DFT results

TlClBr2 (P1) by rVV10 -> average volume per atom 31 Å3/atom
TiAu2Sn (P4/mmm) by LDA -> lowest optical-branch frequency at the BZ center (negative for an imaginary mode) 56.31 1/cm